Crystal, Space group, Theory, Result
rhombohedral Ba6Cu5O15, "R32, No. 155", SevenNet-0 (machine-learned potential), unit cell volume (hexagonal axes) 1167 Å³; number of atoms in the cell 78
cotunnite (PbCl2), -, DFT-PBEsol, unit cell volume 307.2 Å³; number of atoms in the cell 12; volume per atom 25.60 Å³
ScZr2N, Cmmm, DFT-r2SCAN, volume of the unit cell 146.2 Å³; number of atoms in the cell 8
Ag2HgSnS2Se2, Fmm2, DFT-HSE06, unit-cell volume (32 atoms) 850.5 Å³
orthorhombic PtPd2Zn, "Pmmm, No. 47", PET-MAD-S 1.6 (machine-learned potential), volume of the unit cell (Z = 1) 58.04 Å³
tetragonal TaAu4, "I4/m, No. 87", SG4, conventional cell volume 168.5 Å³; number of formula units Z 2
monoclinic MgCdZnTe3, "C2, No. 5", DFT-r2SCAN, unit cell volume 389.1 Å³; number of atoms in the cell 12
trigonal B6NP5, "P3m1, No. 156", DFT-PBEsol, unit cell volume (Z = 1) 127.8 Å³
trigonal LiIn2, "P-3m1, No. 164", PET-OMAD-S (machine-learned potential), cell volume V 66.27 Å³; number of atoms in the cell 3
orthorhombic Cs2TeSe2, "Cmc2_1, No. 36", r2SCAN+rVV10, volume of the conventional unit cell (20 atoms) 769.6 Å³
monoclinic CsFeGeO4, "Cm, No. 8", DFT-PBE, conventional cell volume 281.1 Å³; number of formula units Z 2
monoclinic TaAl, "P2_1/m, No. 11", MS-B86bl, unit cell volume (4 atoms) 66.34 Å³
rhombohedral RbAsF6, "R-3, No. 148", CHGNet 0.3.0 (machine-learned potential), "unit cell volume (hexagonal axes, Z = 3) 444.5 Å³"
triclinic GaNbWO6, "P-1, No. 2", DFT-r2SCAN, volume of the unit cell 583.2 Å³; number of atoms in the cell 54
rhombohedral Pb4MgS5, "R-3m, No. 166", DFT-HSE06, volume of the conventional unit cell (hexagonal axes) 741.8 Å³; number of formula units Z 3
Na2TiBr6, P-31m, r2SCAN+rVV10, unit cell volume (Z = 1) 249.8 Å³
fcc Pd, -, AM05, cell volume V (4 atoms) 57.83 Å³
Sr3CuRhO6, C2/c, DFT-r2SCAN, conventional cell volume (Z = 4) 599.3 Å³
hexagonal Hf4GaGeSi2, "P-6m2, No. 187", OFR2, unit cell volume (Z = 1) 155.6 Å³
Ga3PAs2, C2/c, DFT-PBEsol, conventional cell volume (Z = 4) 429.7 Å³
monoclinic BeZn2Hg2Te5, "Pm, No. 6", r2SCAN-L, unit cell volume (20 atoms) 606.1 Å³
fergusonite LaNbO4, -, MACE-MPA-0 (machine-learned potential), unit-cell volume (Z = 4) 346.0 Å³
tetragonal La2PtN2, "I4/mmm, No. 139", r2SCAN+rVV10+SOC, unit cell volume (10 atoms) 176.6 Å³
TiS, R-3m, DFT-PBE, "cell volume (hexagonal axes, 18 atoms) 274.3 Å³"